{"compound": "Ag2ZnSiTe4", "space_group": "I-42m", "system": "electrons", "method": "HSE06 + SOC", "Seebeck coefficient at 600 K (doping 1e+18 per cm³) [μV/K]": -415, "Seebeck coefficient at 600 K (doping 1e+19 per cm³) [μV/K]": -245, "Seebeck coefficient at 600 K (doping 1e+20 per cm³) [μV/K]": -121}
{"compound": "BIn2NP2", "space_group": "Cm", "method": "PET-MAD-S 1.6 (machine-learned potential)", "energy of formation [eV per atom]": -0.18}
{"compound": "ScIr2Zn", "space_group": "P4/mmm", "method": "r2SCAN", "wavelength (dip in reflectance) [nm]": 460, "reflectance (dip in reflectance) [%]": 44}
{"compound": "AuNa2P", "space_group": "Cmcm", "system": "temperature: 600, bands: hse06, carriers: electrons, doping: 19", "method": "strained cells' levels (r2SCAN, without spin-orbit coupling)", "electrons' deformation potential [eV]": 1.8}
{"compound": "FeMn6Pt", "space_group": "P4/mmm", "method": "r2SCAN", "remark": "metallic, and in good metals electrons carry most of the heat", "bulk over shear modulus": 1.65, "longitudinal sound speed [km/s]": 4.81, "transverse sound speed [km/s]": 2.78, "mean sound speed [km/s]": 3.09, "Debye temperature [K]": 382, "minimum lattice thermal conductivity [W/(m K)]": 0.99}
{"compound": "BiInRb2", "space_group": "Cmcm", "method": "SG4", "density of states within about 0.2 eV of the Fermi level [states/eV per atom]": 0.762}
{"compound": "C3H4N4O2", "space_group": "P21/c", "method": "r2SCAN+rVV10", "energy above hull [meV/atom]": 247, "cohesive energy [eV/atom]": 4.70, "density [g/cm³]": 1.74}
{"compound": "ClH2LiO", "space_group": "Pmma", "method": "WC", "theoretical smallest direct gap [eV]": 5.482}
{"compound": "Ca2Ni7P3Sc", "space_group": "I-4m2", "method": "r2SCAN", "states at the Fermi level [per eV per atom]": 0.49}
{"compound": "Ba4LaNb3O15Ti", "space_group": "P3m1", "method": "r2SCAN", "remark": "signs depend on the cell's orientation", "second-harmonic coefficient (d22) [pm/V]": 0.69, "second-harmonic coefficient (d33) [pm/V]": 0.68, "second-harmonic coefficient (d31) [pm/V]": -0.07}
{"compound": "Ba7Ir6O19", "space_group": "C2/m", "system": "(001) surface, outermost layer Ba, subsurface O, from the bulk band edges", "method": "r2SCAN", "surface ionization energy [eV]": 2.67}
{"compound": "lithium dihydrogen phosphite (LiH2PO3)", "space_group": "Pna21", "method": "r2SCAN", "electrons per atom (filled shells, H 1s)": 0.7, "band centre from the valence band top (filled shells, H 1s) [eV]": -4.28, "electrons per atom (filled shells, P 3p)": 1.5, "band centre from the valence band top (filled shells, P 3p) [eV]": -4.74, "electrons per atom (filled shells, O 2p)": 5.1, "band centre from the valence band top (filled shells, O 2p) [eV]": -2.25}
{"compound": "Cu4La3Rh2", "space_group": "C2/m", "method": "r2SCAN", "permittivity at 633 nm (ε1)": 2.4, "permittivity at 633 nm (ε2)": 24}
{"compound": "cubic antiperovskite OSnSr3", "method": "PBEsol", "volume [Å³ per atom]": 26.4}
{"compound": "AsGePZn", "space_group": "Cc", "system": "free carriers (electrons)", "method": "r2SCAN + SOC", "Seebeck coefficient at 900 K (doping 1e+18 per cm³) [μV/K]": -654, "Seebeck coefficient at 900 K (doping 1e+19 per cm³) [μV/K]": -461, "Seebeck coefficient at 900 K (doping 1e+20 per cm³) [μV/K]": -275, "Seebeck coefficient at 900 K (doping 1e+21 per cm³) [μV/K]": -126}
{"compound": "Au2Ba3Sr", "space_group": "C2/m", "method": "r2SCAN+rVV10", "elastic constant (C46) [GPa]": 1.3}
{"compound": "Br6Li2Pt", "space_group": "P-31m", "method": "r2SCAN+rVV10", "field gradient Vzz (Li) [×10²¹ V/m²]": 0.011, "field gradient's asymmetry (Li)": 0.00, "quadrupole coupling size (Li) [MHz]": 0.010, "highest NQR line (Li) [MHz]": 0.005, "field gradient Vzz (Br) [×10²¹ V/m²]": 55.0, "field gradient's asymmetry (Br)": 0.07}
{"compound": "MgO6SiTe", "space_group": "P-31c", "system": "at T = 600 K", "method": "r2SCAN", "frequency below which heat is carried (50%) [cm-1]": 98, "frequency below which heat is carried (90%) [cm-1]": 239}
{"compound": "amorphous zinc aluminum silicon oxide (Zn0.37Al0.36Si0.27O1.45)", "method": "r2SCAN+rVV10", "remark": "a learned potential made the glass", "density [g/cm³]": 3.578, "Young's modulus [GPa]": 94.935, "mean coordination of the cations": 4.205, "mean bond length [Å]": 1.826, "formation energy [eV/atom]": -2.625}
{"compound": "Gd7LuO12", "space_group": "I212121", "method": "r2SCAN and HSE06", "largest shear thickness coupling k2 [%]": 0.0, "largest clamped film e31f [C/m²]": 0.01, "largest harvesting figure [GPa]": 0}
{"compound": "Cu2Ti3Zn", "space_group": "P4/mmm", "system": "in the Sc3Cu2Zn lattice", "method": "PBEsol+DMFT", "largest lasting moment of a d shell in the paramagnet [μB]": 0.753, "largest instantaneous moment of a d shell [μB]": 1.821, "mass enhancement of the quasiparticles": 1.697}
{"compound": "AgBaGaZn2", "space_group": "Imm2", "system": "under 4 GPa", "method": "vdW-DF2", "density of states within about 0.2 eV of the Fermi level [states/eV per atom]": 0.540}
{"compound": "C16H10CdCl2N10S2", "space_group": "P-1", "method": "r2SCAN+rVV10", "energy above hull [meV/atom]": 308, "cohesive energy [eV/atom]": 4.97, "density [g/cm³]": 1.92}
{"compound": "Na2WTe4O12", "space_group": "C2/c", "method": "r2SCAN", "elastic constant (C44) [GPa]": 23.6, "elastic constant (C55) [GPa]": 20.6, "elastic constant (C66) [GPa]": 28.0, "elastic constant (C15) [GPa]": 0.3, "elastic constant (C25) [GPa]": -9.7, "elastic constant (C35) [GPa]": 9.3}